{"formula": "PtSnGe", "sg": "Cmce", "xc": "r²SCAN", "volume of the conventional unit cell (24 atoms) [Å³]": 470.9}
{"formula": "Mg₂SSe", "sg": "P-4m2", "xc": "GGA-PBEsol", "unit cell volume [Å³]": 97.08, "number of formula units Z": 1, "volume per atom [Å³]": 24.27}
{"formula": "rhombohedral LaFeO₃", "xc": "GGA-PBEsol", "remark": "doubtful", "conventional cell volume (hexagonal axes, 30 atoms) [Å³]": 334.5, "volume per atom [Å³]": 11.15}
{"formula": "HfNi₄Au", "sg": "F-43m", "xc": "r2SCAN-L", "unit cell volume [Å³]": 312.6, "number of formula units Z": 4}
{"formula": "Ca₂SSe", "sg": "P4/mmm", "xc": "r²SCAN", "unit cell volume (4 atoms) [Å³]": 98.54, "volume per atom [Å³]": 24.63}
{"formula": "MgGeP₂O₈", "sg": "C2/m", "xc": "r2SCAN+rVV10", "conventional cell volume (24 atoms) [Å³]": 247.0}
{"formula": "PdSnF₆", "sg": "R-3m", "xc": "r2SCANh", "unit cell volume (hexagonal axes) [Å³]": 310.2, "number of atoms in the cell": 24, "volume per atom [Å³]": 12.92}
{"formula": "Zn₂SeTe", "sg": "P3m1", "xc": "Stillinger-Weber (force field)", "cell volume [Å³]": 306.7, "number of formula units Z": 3, "volume per atom [Å³]": 25.56}
{"formula": "Ca₆Y₂O", "sg": "Fm-3m", "xc": "GGA-PBEsol", "unit-cell volume (36 atoms) [Å³]": 1145}
{"formula": "ZnSb2O6", "sg": "P42/mnm", "xc": "HSE", "cell volume V [Å³]": 203.2, "number of atoms in the cell": 18}
{"formula": "Sr₂ZrFeO₆", "sg": "Fm-3m", "xc": "SevenNet-l3i5 (machine-learned potential)", "unit cell volume (40 atoms) [Å³]": 530.0}
{"formula": "Ce₂PdN₂H₂", "sg": "I4/mmm", "xc": "r²SCAN", "unit cell volume (Z = 2) [Å³]": 191.1}
{"formula": "YScSb", "sg": "I4/mmm", "xc": "r²SCAN", "volume of the conventional unit cell [Å³]": 309.5, "number of formula units Z": 4}
{"formula": "Li₂MgCl₄", "sg": "Cmmm", "xc": "GGA-PBEsol", "unit cell volume [Å³]": 267.1, "number of atoms in the cell": 14, "volume per atom [Å³]": 19.08}
{"formula": "GaBiO₄", "sg": "P3₁21", "xc": "GGA-PBE", "unit cell volume (18 atoms) [Å³]": 304.8}
{"formula": "Ba₇CaW₁₆O₄₈", "sg": "C2/m", "xc": "r2SCAN+U", "unit cell volume [Å³]": 2208, "number of formula units Z": 2, "volume per atom [Å³]": 15.33}
{"formula": "CaMgSiO₄·H₂O", "sg": "Cc", "xc": "r2SCAN+rVV10", "volume of the conventional unit cell (40 atoms) [Å³]": 423.6}
{"formula": "Nb₃Mo₃PtAl", "sg": "R3", "xc": "MACE-MPA-0 (machine-learned potential)", "unit cell volume (hexagonal axes) [Å³]": 397.7, "number of formula units Z": 3, "volume per atom [Å³]": 16.57}
{"formula": "WPN₃", "sg": "Amm2", "xc": "PET-OMAD-S (machine-learned potential)", "unit cell volume (Z = 2) [Å³]": 133.2, "volume per atom [Å³]": 13.32}
{"formula": "BaSrLaRuO₆", "sg": "F-43m", "xc": "r2SCAN+rVV10", "remark": "not the ground state", "volume of the conventional unit cell [Å³]": 614.7, "number of atoms in the cell": 40}
{"formula": "NaMg", "sg": "Pmmn", "xc": "MACE-MPA-0 (machine-learned potential)", "volume of the unit cell [Å³]": 112.0, "number of formula units Z": 2}
{"formula": "filled β-cristobalite-type CsTaN₂", "xc": "GGA-PBE", "cell volume (Z = 8) [Å³]": 716.5}
{"formula": "Hg₂AlBiO₆", "sg": "R3", "xc": "r²SCAN", "unit cell volume (hexagonal axes) [Å³]": 390.1, "number of formula units Z": 3}
{"formula": "MgCdSe₂", "sg": "P-4m2", "xc": "PET-OMAD-S (machine-learned potential)", "unit cell volume [Å³]": 108.5, "number of formula units Z": 1}
{"formula": "Sc3C2Br", "sg": "P-3m1", "xc": "GGA-PBEsol", "volume of the unit cell [Å³]": 92.13, "number of formula units Z": 1, "volume per atom [Å³]": 15.36}
{"formula": "Y₂InGe", "sg": "P2₁/m", "xc": "r²SCAN", "conventional cell volume [Å³]": 203.8, "number of atoms in the cell": 8}
{"formula": "CrRuCN", "sg": "R3m", "xc": "SevenNet-0 (machine-learned potential)", "remark": "doubtful: it relaxed to a cell whose proportions differ from the given one's by over 8%", "cell volume V (hexagonal axes) [Å³]": 124.1, "number of atoms in the cell": 12}
{"formula": "Au₂AgSb", "sg": "P4/mmm", "xc": "HSE", "unit-cell volume (4 atoms) [Å³]": 77.58}
{"formula": "ScRhS", "sg": "F-43m", "xc": "r2SCAN0", "volume of the conventional unit cell [Å³]": 202.1, "number of atoms in the cell": 12, "volume per atom [Å³]": 16.84}
{"formula": "Cs₂HfI₄Br₂", "sg": "C2/m", "xc": "r2SCAN+rVV10", "unit cell volume (Z = 2) [Å³]": 724.1}
{"formula": "Cu₃SbTe₄", "sg": "I-42m", "xc": "r2SCAN+rVV10", "unit-cell volume [Å³]": 438.9, "number of formula units Z": 2}
{"formula": "1T-Ta₂CS₂", "sg": "P-3m1", "xc": "r2SCAN+rVV10", "unit cell volume (5 atoms) [Å³]": 80.10}